Calculated properties

MgNiZr [P-62m] by SevenNet-0 (machine-learned potential) -> volume of the unit cell (9 atoms) 157.8 Å³